With GGA-PBEsol, we obtain for Cu1 Hf1 N2 (I41/amd, #141) a lowest zone-center optical phonon frequency (negative if imaginary) of 85.82 cm^-1.
With r²SCAN, we obtain for Ga2NAs (P-4m2) (+1.5% shear strain between [110] and [001]) a lowest zone-center optical phonon frequency (negative if imaginary) of 68.62 cm^-1.
With r²SCAN, we obtain for B3 Ga5 Sb8 (R3m, #160) (remark: metallic, and in good metals electrons carry most of the heat; the lattice part leaves out scattering by electrons, so may be too high) a lowest zone-center optical phonon frequency (negative if imaginary) of 28.14 cm^-1, a direction-averaged lattice contribution to the thermal conductivity at 300 K of 22.57 W/m·K, a lattice thermal conductivity perpendicular to the c axis at 300 K of 25.26 W/m·K, a κ_L,c(300 K) of 17.17 W/m·K and a κ_l,avg (300 K, no isotope scattering) of 23.41 W/m·K.
Calculations on Cd1 Pb2 Se4 Sn1 (R3m, #160) with MACE-MPA-0 (machine-learned potential) yield a lowest zone-center optical phonon frequency (negative if imaginary) of 37.76 cm^-1.
Calculations on Al3 As3 Ga4 Sb4 (R3m, #160) (cell parameters taken from Ga4Al3P3Sb4) with GGA-PBEsol yield a lowest zone-center optical phonon frequency (negative if imaginary) of 28.19 cm^-1.
Calculations on Al7 As1 In1 N5 P2 (Pm, #6) (+1% uniaxial strain parallel to [010]) with GGA-PBEsol yield a lowest zone-center optical phonon frequency (negative if imaginary) of 68.56 cm^-1.
Calculations on Ag4 Mg3 Zr1 (P4/mmm, #123) with GGA-PBEsol yield a lowest zone-center optical phonon frequency (negative if imaginary) of 48.41 cm^-1, a 300 K lattice-scattering resistivity in the basal plane of 29.50 uOhm cm, a c-axis resistivity due to electron-phonon scattering at 300 K of 20.26 uOhm cm, a dimensionless electron–phonon coupling λ_el-ph of 0.423 and an electronic mean free path ℓ at 300 K of 5.958 nm.
Calculations on Ga4 O7 Sr1 (C2/c, #15) (+1.6% uniaxial strain parallel to [001]) with r²SCAN yield a lowest zone-center optical phonon frequency (negative if imaginary) of 76.21 cm^-1.
With HSE06+D3, we obtain for Al2 Mg2 S2 Se3 (P-3m1, #164) (-3% uniaxial strain parallel to [1-100]) a lowest zone-center optical phonon frequency (negative if imaginary) of 35.55 cm^-1.
With rVV10, we obtain for GaGeTe (C2/m) (remark: doubtful: it relaxed to a cell whose proportions differ from the given one's by over 8%) a lowest zone-center optical phonon frequency (negative if imaginary) of 38.58 cm^-1.
With r²SCAN, we obtain for GeSi5C2 (P3m1) a lowest zone-center optical phonon frequency (negative if imaginary) of 83.24 cm^-1.
Calculations on ZnO (zinc(II) oxide) (P3m1, #156) (-1.2% biaxial strain parallel to (0001)) with r²SCAN yield a lowest zone-center optical phonon frequency (negative if imaginary) of 54.67 cm^-1.